When Ba2Ir3O8 in C2/m is calculated with r2SCAN+rVV10, the density is 8.38 g/cm³, the energy above competing phases is 63 meV/atom and the cohesive energy is 5.46 eV/atom. We ran r2SCAN+rVV10 on a-Zn0.71Sn0.29O1.29 (remark: a learned potential made the glass) and found that its density is 6.10 g/cm³.